DFT results

r2SCAN gives V5NiRh6 [Immm] a C44 of 138 GPa, a C55 of 172 GPa and a C66 of 139 GPa.
r2SCAN predicts that LaCrGe3 [P6_3/mmc] has an absorptive part of the interband relative permittivity at 3 eV of 21 and an absorptive part of the interband relative permittivity at 5 eV of 11.
r2SCAN predicts that Lu2CdS4 [Fd-3m] has a magnetic moment per atom of 0.00 μB/atom.
r2SCAN predicts that Ca2Mg3Au2Al [Cm] has a L* (CIELAB colour) of 82, an a* coordinate in CIELAB color space of 2, a b* (CIELAB color) of -2 and a CIELAB chroma C* of 2.
r2SCAN predicts that WCrMn [Imma] has a shortest Cr–Cr bond length of 2.35 Å, a nearest-neighbour Cr–Mn distance of 2.39 Å and a nearest-neighbour W–Mn distance of 2.78 Å.
PET-MAD-S 1.6 (machine-learned potential) gives ScSiGe [Cmcm] a formation energy per atom of -0.46 eV/atom.
r2SCAN gives HfZr2NiIr2Ga3 [Amm2] an absorptive part ε2 of the interband dielectric function averaged from 800 to 2500 nm of 28.
r2SCAN+rVV10 predicts that Ba5Ga2As6 [Pbam] has a Ba 5d PDOS at EF (states/eV/Ba atom) of 0.027, a Ga 4s PDOS at EF (states/eV/Ga atom) of 0.019, a Ga 4p PDOS at EF (states/eV/Ga atom) of 0.010, an As 4s PDOS at EF (states/eV/As atom) of 0.004 and an As 4p PDOS at EF (states/eV/As atom) of 0.064.
r2SCAN gives K8Rh3O8 [C2/m] a Fermi-level density of states of 0.64 per eV per atom.
r2SCAN gives amorphous (HfO2)0.451(Al2O3)0.22(ZrO2)0.329 (remark: a learned potential made the glass) a dielectric constant κ (static) of 17.653.
r2SCAN gives the (10-10) surface of CsK2Sc(PO4)2 [P-3m1] (ending in K (out of KPO) over O, PO (out of KPO) and 2 O, from the bulk band edges) a VBM depth below vacuum of 5.01 eV.
r2SCAN predicts that ZrPdIn2 [Cmcm] has a ρλ along the worst axis of 24.3 ×10⁻¹⁶ Ω m².
r2SCAN gives Li6CdF12 [R-3] a local magnetic moment on Cd of 0.14 μ_B.
r2SCAN predicts that V2PdGa [P4/mmm] has a Fermi-level density of states of 0.47 per eV per atom.
r2SCAN gives V12CuGa3 [Pmmm] a formation energy per atom of -0.17 eV/atom.
r2SCAN with spin–orbit coupling gives holes in rock-salt silver monobromide (remark: The undoped crystal's own electrons and holes change the coefficient by 10 μV/K or more up to 10¹⁸ per cm³ at 900 K, and the second set's often at heavier doping and lower temperature too. Those values hang on the gap, and on giving electrons and holes the same relaxation time. r2SCAN usually makes a gap too narrow. HSE06 gives these bands a gap of 1.92 eV) a highest power factor normalised by the relaxation time at 300 K of 66 ×10¹⁰ W/(m K² s), a highest power factor normalised by the relaxation time at 600 K of 150 ×10¹⁰ W/(m K² s) and a highest power factor normalised by the relaxation time at 900 K of 200 ×10¹⁰ W/(m K² s).